Computed values

Q: What does DFT-r2SCAN give for a neutral niobium antisite on the nickel site in cubic NbCo4Ni (F-43m) (24-atom cell)?
A: The electronic density of states near the Fermi level (within about 0.4 eV) is 0.966 states/eV per atom, the spin polarization near the Fermi level is -32.07 % and the maximum spin magnetic moment on a single atom is 1.760 μB.

Task: estimate the DFT-r2SCAN result for germanium incorporated on the tin sublattice in tetragonal AuInSn (P4_2/mmc) (12.5% Ge).
Answer: electronic density of states near the Fermi level (within about 0.4 eV) 0.338 states/eV per atom

Task: estimate the HSEsol result for cubic Ru4NiPt3P4 (P-43m) (remark: doubtful).
Answer: electronic density of states near the Fermi level (within about 0.4 eV) 0.355 states/eV per atom

Task: estimate the mBEEF result for tantalum incorporated on the yttrium sublattice in tetragonal Y2RuAgC (P4/mmm) (1 in 12).
Answer: electronic density of states near the Fermi level (within about 0.4 eV) 0.418 states/eV per atom

Q: What does HSE06+D3(BJ) give for a neutral tantalum-site vacancy (4-fold site) in monoclinic TaMoS3Te (Pm) (24-atom cell)?
A: The electronic density of states near the Fermi level (within about 0.4 eV) is 0.170 states/eV per atom.

Task: estimate the HSEsol result for cubic ScPdNi4 (F-43m).
Answer: electronic density of states near the Fermi level (within about 0.4 eV) 0.684 states/eV per atom

Q: What does DFT-PBEsol give for rhombohedral Co2AgAl4 (R-3m) (spins ferromagnetic)?
A: The electronic density of states near the Fermi level (within about 0.4 eV) is 0.589 states/eV per atom, the spin polarization near the Fermi level is -20.83 % and the maximum spin magnetic moment on a single atom is 0.583 μB.

Q: What does DFT-r2SCAN give for monoclinic SnPTe3 (P2_1/m)?
A: The electronic density of states near the Fermi level (within about 0.4 eV) is 0.349 states/eV per atom.